EuF4Mg (space group Cmcm)
functional: r2SCAN
ρ: 5.20 g/cm^3
energy relative to the most stable decomposition products: 54 meV per atom
energy of cohesion: 5.14 eV atom⁻¹
expt.: density 5.21 g/cm³ (X-ray density, X-ray powder diffraction)

zinc blende AlAs (space group F-43m), +3% uniaxial strain along [110]
functional: PBEsol
ρ: 3.644 g/cm^3
average nearest-neighbor distance ⟨dNN⟩: 2.461 Å
shortest As–X distance (X in the first shell): 2.461 Å
maximum distance from As to its first-shell neighbors: 2.482 Å
mean lateral strain ε_lat: -0.789 %
expt.: unstrained AlAs (F-43m): density 3.7 g/cm³

Al2NdPtSi (space group I4mm)
functional: PBE
ρ: 7.30 g/cm^3
energy relative to the most stable decomposition products: -39 meV per atom
electronic density of states at the Fermi level N(EF): 0.25 per eV per atom

AlMgNiSc (space group Cmc21)
functional: r2SCAN
ρ: 3.76 g/cm^3
energy of cohesion: 3.89 eV atom⁻¹
electronic density of states at the Fermi level N(EF): 0.51 per eV per atom

fcc H2Sc
functional: PBE
ρ: 2.87 g/cm^3
energy relative to the most stable decomposition products: -31 meV per atom
energy of cohesion: 3.56 eV atom⁻¹
electronic density of states at the Fermi level N(EF): 0.24 per eV per atom
expt.: density 2.851 g/cm³ (CaF2 type, 298 K)

Sr2Zn3 (space group Immm)
functional: PBEsol
ρ: 4.90 g/cm^3
electronic density of states at the Fermi level N(EF): 0.51 per eV per atom

InPt2Y (space group P63/mmc)
functional: r2SCAN
ρ: 12.19 g/cm^3
energy relative to the most stable decomposition products: -27 meV per atom
energy of cohesion: 5.53 eV atom⁻¹
electronic density of states at the Fermi level N(EF): 0.56 per eV per atom

CLiNS (space group C2/m)
functional: r2SCAN+rVV10
ρ: 1.80 g/cm^3
energy of cohesion: 4.70 eV atom⁻¹

B3Cd5FO9 (space group Cm)
functional: r2SCAN
ρ: 5.82 g/cm^3
energy relative to the most stable decomposition products: 1 meV per atom
energy of cohesion: 4.77 eV atom⁻¹

B3MnTc2 (space group Cmcm)
functional: r2SCAN
ρ: 8.29 g/cm^3
energy relative to the most stable decomposition products: 4 meV per atom
energy of cohesion: 6.15 eV atom⁻¹
electronic density of states at the Fermi level N(EF): 0.35 per eV per atom

Ba2BiLaO6 (space group I4/m)
functional: r2SCAN
ρ: 7.00 g/cm^3
energy relative to the most stable decomposition products: -80 meV per atom
energy of cohesion: 5.33 eV atom⁻¹

As4Rh6Sr (space group P-6m2)
functional: PBE
ρ: 9.38 g/cm^3
energy of cohesion: 4.96 eV atom⁻¹
electronic density of states at the Fermi level N(EF): 0.51 per eV per atom